First-principles data

crystal & space group & theory & Re(ε) at 633 nm & imaginary permittivity ε″ at 633 nm \\
\hline
Mg$_{2}$PtGa$_{8}$ & P4/mmm, tetragonal & r²SCAN & -27 & 32 \\
HfTiCSb & P63mc & r²SCAN & -1.1 & 21 \\